First-principles data

Crystal  Symmetry  Case  Theory  Remark  Sommerfeld constant [mJ/(mol K²)]  experimental value
B19 TiPd  Pmma  -  PBEsol+DMFT  -  7.242  -
Nb₂V₂Si₄As₃P  I4mm  -  PBEsol+DMFT  -  6.85  -
Fe₄Co₃NiB₄  Amm2  -  PBEsol+DMFT  -  133.6  -
PtNi₄Cu₄  I4/mmm  (100)-oriented surface, 7.6 Å film  PBEsol+DMFT  -  79.632  -
TaRhNiCu  I4̄m2  -  PBEsol+DMFT  -  4.468  -
Mo₂C  P3̄m1  -  PBEsol+DMFT  -  3.687  Mo2C (alpha-Mo2C, orthorhombic, Pbcn): Sommerfeld coefficient 6.81 mJ/(mol K²) (polycrystal, nominal composition Mo0.65C0.35, calorimetry)
CoB  Pnma  -  PBEsol+DMFT  -  0.612  Sommerfeld coefficient 0.66 mJ/(mol K²)
Au2TiAl  Fm-3m  on the lattice of Zr2TiAl  PBEsol+DMFT  -  6.500  -
C40 VSi2  P6422  -  PBEsol+DMFT  -  7.020  Sommerfeld coefficient 6.06 mJ/(mol K²) (low-temperature specific heat)
Rh₄AgCu  Amm2  -  PBEsol+DMFT  -  31.728  -
FeCo₂Rh  Pmm2  -  PBEsol+DMFT  not the ground state  45.48  -
TiAg₃  Fm3̄m  -  PBEsol+DMFT  -  12.236  -
MoCo₃  R3̄m  -  PBEsol+DMFT  -  18.428  -
CoPd  Pmma  -  PBEsol+DMFT  -  80.30  -
Ti₂CuPd₅  I4/mmm  -  PBEsol+DMFT  -  38.040  -
FeB  P-6m2  -0.75% uniaxial strain along [1-100]  PBEsol+DMFT  -  2.664  unstrained FeB (Pnma): Sommerfeld coefficient 10.33 mJ/(mol K²)